DFT results

According to DFT (PBEsol), Co6MoTi in P-6m2 has an average DOS within approximately ±0.2 eV of the Fermi level of 0.926 states/eV per atom, a polycrystalline shear modulus in the Voigt-Reuss-Hill approximation of 141.3 GPa, a Young's modulus (Voigt–Reuss–Hill average) of 360.7 GPa, a stiffness matrix element C11 of 464.9 GPa, a stiffness matrix element C12 of 185.5 GPa and a stiffness matrix element C13 of 148.8 GPa.